{"formula": "Ti₅Mo₅Ge₂B₄", "sg": "Cm", "xc": "PBEsol, quasi-harmonic to first order, at constant pressure", "Cp at room temperature (PBEsol) [J/(mol K)]": 333}
{"formula": "CaAl2Si2-type BaCd₂As₂", "xc": "GGA-PBEsol", "S(298.15 K) [J/(mol K)]": 214.20}